cubic TaC, at 12 GPa by LDA → calculated Eg 0.0 eV
cubic Mg3 Ni1 O4 (space group No. 221) by PBEsol (remark: not the ground state; doubtful) → net spin moment 0.0 μB per atom
monoclinic Cl1 Cu2 O4 P1 (space group No. 14) by r2SCAN → cell volume per atom 13 A^3/atom
tetragonal As2 Cs1 Ir2 (space group No. 139) by r2SCAN → room-temperature resistivity 29 μΩ·cm
hexagonal Ca1 P3 Rh6 Si1 (space group No. 187) by linear response in PBEsol → total EPC strength 0.35
hexagonal I1 La1 (space group No. 194) by LDA → density of states within about 0.2 eV of the Fermi energy 0.552 states/eV per atom, mean Fermi velocity ⟨vF⟩ 3.956 10⁵ m/s
tetragonal Ag2 As1 Ba1 Ga1 (space group No. 107) by r²SCAN+rVV10 → density ρ 7.27 g/cc, energy above the lowest-energy combination of other phases 76 meV/atom, cohesion energy 3.46 eV atom⁻¹, density of states at the Fermi level 0.30 per eV per atom
hexagonal Ba3 Bi5 Nb1 (space group No. 193) by r²SCAN+rVV10 → density ρ 8.42 g/cc, cohesion energy 3.64 eV atom⁻¹, density of states at the Fermi level 0.578 per eV per atom
tetragonal Ag1 Cu2 Rh1 (space group No. 123), same cell size and shape as NiAgCu2 by MACE-MPA-0 (machine-learned potential) (remark: without LO-TO splitting) → highest optical phonon frequency at Γ 253 1/cm
orthorhombic Eu1 Pd1 (space group No. 63) by r2SCAN → heat of formation -0.7 eV atom⁻¹
orthorhombic As1 O5 Ta1 (space group No. 29) by r2SCAN → heat of formation -2.2 eV atom⁻¹
HfZr3 (space group P-6m2), no spin by r2SCAN → heat of formation 0.1 eV atom⁻¹